Calculated properties

crystal  space group  method  remark  result
Ca2SeS  R-3m  DFT (LDA)  -  cell volume V (hexagonal axes, 12 atoms) 278.5 Å³
CaCd4Zn2  I4/mmm  HISS  -  cell volume V (Z = 2) 295.7 Å³; volume per atom 21.12 Å³
CdZr2N  R-3m  DFT-PBEsol  -  cell volume V (hexagonal axes) 204.3 Å³; number of atoms in the cell 12
Sr2RhAuN  P4/mmm  DFT (r2SCAN)  -  cell volume V (Z = 1) 109.5 Å³; volume per atom 21.90 Å³
GdAuIn  P-62m  DFT-PBE  -  cell volume V 214.4 Å³; number of atoms in the cell 9
NbW2Mo2Si10  Fmmm  DFT-PBEsol  -  cell volume V (60 atoms) 812.2 Å³
ordered SrGa1.5Al2.5  P-4m2  DFT (r2SCAN)  -  cell volume V 214.9 Å³; number of atoms in the cell 10
Cu2CdSiSe4  I-42m  HSEsol  -  cell volume V (Z = 2) 350.4 Å³
Ta2WTiO8  Pm  MACE-MPA-0 (machine-learned potential)  doubtful: it relaxed to a cell whose proportions differ from the given one's by over 8%  cell volume V 144.6 Å³; number of atoms in the cell 12; volume per atom 12.05 Å³
Hf3NbN4  R-3m  DFT (r2SCAN)  -  cell volume V (hexagonal axes, Z = 3) 273.1 Å³; volume per atom 11.38 Å³
BaGaAlSe4  P4/nbm  r2SCAN+rVV10  -  cell volume V 396.5 Å³; number of atoms in the cell 14; volume per atom 28.32 Å³
FeGeTe3  Cc  r2SCAN+rVV10  -  cell volume V 607.0 Å³; number of atoms in the cell 20
SrCaSeS  P4mm  vdW-DF-cx  -  cell volume V (8 atoms) 210.6 Å³
CO2  P43212  DFT-PBEsol  -  cell volume V 90.82 Å³; number of atoms in the cell 12
Zr3V2HgPb3  P63/mcm  DFT-PBE  -  cell volume V (18 atoms) 383.9 Å³
Ba8SnW16O51(TeO3)7  Cm  DFT (r2SCAN)  -  cell volume V (208 atoms) 3099 Å³; volume per atom 14.90 Å³
Ir3O5  C2/c  DFT (r2SCAN)  -  cell volume V (32 atoms) 354.2 Å³; volume per atom 11.07 Å³
NbTiSi4  C2/m  DFT-PBE  -  cell volume V 355.2 Å³; number of formula units Z 4
C16 Zr2Ni  -  RPBE  -  cell volume V (12 atoms) 227.0 Å³; volume per atom 18.92 Å³
NbCd3  Pm-3m  SCAN  -  cell volume V 76.55 Å³; number of atoms in the cell 4
In2AlGaB2As6  P1  DFT (r2SCAN)  -  cell volume V 252.4 Å³; number of formula units Z 1
FePt2Ni  Pmm2  EAM (force field)  -  cell volume V 49.87 Å³; number of atoms in the cell 4; volume per atom 12.47 Å³
BaI2  P-62m  DFT-PBEsol  -  cell volume V 359.7 Å³; number of atoms in the cell 9; volume per atom 39.97 Å³
Hf2ZnAl  Pmmm  DFT (r2SCAN)  -  cell volume V (4 atoms) 72.66 Å³